DFT results

Sn3As4 [P-43m]
functional: HSE06 + spin-orbit coupling
thermoelectric power of the undoped crystal at 600 K: -346 μV K⁻¹
thermoelectric power of the undoped crystal at 900 K: -220 μV K⁻¹

Mg2HgZnSe4 [I-42m]
functional: r2SCAN + spin-orbit coupling
Seebeck coefficient S_a of the undoped material at 900 K: -632 μV K⁻¹
S_c (undoped, 900 K): -619 μV K⁻¹

GeAs4Se7 [P-3m1]
functional: r2SCAN + spin-orbit coupling
remark: The undoped crystal's own electrons and holes change the coefficient by 10 μV/K or more up to 10¹⁹ per cm³ at 600 K and up to 10²⁰ at 900 K, and the second set's often at heavier doping and lower temperature too. Those values, of which some even have their sign reversed, hang on the gap, and on giving electrons and holes the same relaxation time. r2SCAN usually makes a gap too narrow. HSE06 gives these bands a gap of 0.66 eV
thermoelectric power of the undoped crystal at 300 K: -188 μV K⁻¹
thermoelectric power of the undoped crystal at 600 K: -71 μV K⁻¹
thermoelectric power of the undoped crystal at 900 K: -50 μV K⁻¹

Hg3Te2S [Cmc21]
functional: r2SCAN + spin-orbit coupling
remark: The undoped crystal's own electrons and holes change the coefficient by 10 μV/K or more up to 10¹⁹ per cm³ at 300 K, up to 10²⁰ at 600 K and up to 10²⁰ at 900 K, and the second set's often at heavier doping and lower temperature too. Those values, of which some even have their sign reversed, hang on the gap, and on giving electrons and holes the same relaxation time. r2SCAN usually makes a gap too narrow
S_c (undoped, 300 K): -92 μV K⁻¹
S_c (undoped, 600 K): -82 μV K⁻¹
S_c (undoped, 900 K): -76 μV K⁻¹

Sr3SnSe4 [Pmm2]
functional: HSE06 + spin-orbit coupling
thermoelectric power of the undoped crystal at 600 K: -83 μV K⁻¹
thermoelectric power of the undoped crystal at 900 K: -58 μV K⁻¹

Sr3Ga2P4 [C2/c]
functional: r2SCAN + spin-orbit coupling
thermoelectric power of the undoped crystal at 900 K: 238 μV K⁻¹

copper gallium sulfide (CuGaS2) [Pmn2_1]
functional: HSE06 + spin-orbit coupling
thermoelectric power of the undoped crystal at 600 K: -308 μV K⁻¹
thermoelectric power of the undoped crystal at 900 K: -199 μV K⁻¹

silicon-III
functional: r2SCAN + spin-orbit coupling
remark: The undoped crystal's own electrons and holes change the coefficient by 10 μV/K or more up to 10²⁰ per cm³ at 300 K, up to 10²⁰ at 600 K and up to 10²⁰ at 900 K, and the second set's often at heavier doping and lower temperature too. Those values, of which some even have their sign reversed, hang on the overlap, and on giving electrons and holes the same relaxation time. r2SCAN can close a real gap. HSE06 gives these bands no gap
thermoelectric power of the undoped crystal at 300 K: -21 μV K⁻¹
thermoelectric power of the undoped crystal at 600 K: -4 μV K⁻¹
thermoelectric power of the undoped crystal at 900 K: -18 μV K⁻¹